CePt5 (P6/mmm) | DFT-r2SCAN | Drude plasma energy ħΩ_p 4.17 eV | root mean square (RMS) electron velocity on the Fermi surface 3.56 ×10⁵ m/s | ρλ 11.4 ×10⁻¹⁶ Ω m² | smallest intraband plasma frequency 3.64 eV | largest principal value of ωp 5.05 eV | ρλ product along the best axis 8.20 ×10⁻¹⁶ Ω m²